First-principles data

r2SCAN+rVV10 predicts that C12H17NO5S (space group P-1) has a distance to the next valence band of 0.00 eV. DFT-r2SCAN predicts that GdOsRhSi2 (space group I-4m2) has a volume of 16.7 Å³/atom. DFT-r2SCAN predicts that YMgCuIn (space group F-43m) has a plasma frequency of 5.29 eV, a rms Fermi velocity of 8.50 ×10⁵ m/s and a resistivity times mean free path of 15.0 ×10⁻¹⁶ Ω m². DFT-r2SCAN gives Y2RhIrAl (space group Imm2) a superconducting gap of 0.19 meV, a gap spread of 100 %, a London penetration depth of 69 nm, a coherence length of 320 nm, a Sommerfeld coefficient with phonon enhancement of 9.0 mJ/(K² mol of formula units) and a states of both spins at Fermi level of 0.50 per eV per atom. r2SCANh predicts that LiFeF4 (space group Cmmm) (ε_[100] = -0.8%, uniaxial) has a calculated band gap of 3.70 eV. DFT-r2SCAN gives BaSiTeO6 (space group P312) a rms displacement along one axis at 0 K (Ba) of 0.038 Å, a rms displacement along one axis at 0 K (Si) of 0.041 Å, a rms displacement along one axis at 0 K (Te) of 0.029 Å and a rms displacement along one axis at 0 K (O) of 0.054 Å. GW (G0W0@r2SCAN) gives Nd(OH)2Cl (space group P21/m) (remark: 4f levels left out) a calculated least direct gap of 7.91 eV, a quasiparticle weight at valence top of 0.79 and a quasiparticle weight at conduction bottom of 0.85. DFT-r2SCAN predicts that BaWN3 (space group C2/m) has a bulk modulus of 114 GPa.